{"formula": "Lu₂MnNi₂", "sg": "Immm", "xc": "PET-OMat-S (machine-learned potential)", "modulus of rigidity (Hill average) [GPa]": 35.45, "Hill-averaged Young's modulus [GPa]": 92.94, "maximum zone-centre phonon frequency ω_max of the modelled cell [1/cm]": 247.1, "ν (Hill average)": 0.311, "polycrystalline longitudinal elastic wave velocity v_l [km s⁻¹]": 3.591, "S-wave velocity of the polycrystalline material [km s⁻¹]": 1.881}